First-principles data

| Crystal | Symmetry | Functional | Result |
|---|---|---|---|
| CsH$_{2}$I$_{4}$Rb | I422 | DFT (r2SCAN) | unit cell volume 652.2 Å³; number of formula units Z 2 |
| ordered PbZr$_{0.5}$Ti$_{0.5}$O$_{3}$ | P4mm | DFT-PBEsol | unit cell volume 134.2 Å³; number of atoms in the cell 10 |